When Sr7CaRh2O12 (space group R32, no. 155) is calculated with DFT (r2SCAN), the vibrational entropy at 50 K is 33 J/(mol K), the vibrational entropy at 100 K is 132 J/(mol K), the vibrational entropy at 200 K is 343 J/(mol K), the vibrational entropy at 298 K is 515 J/(mol K), the vibrational entropy at 600 K is 862 J/(mol K) and the vibrational entropy at 1000 K is 1135 J/(mol K).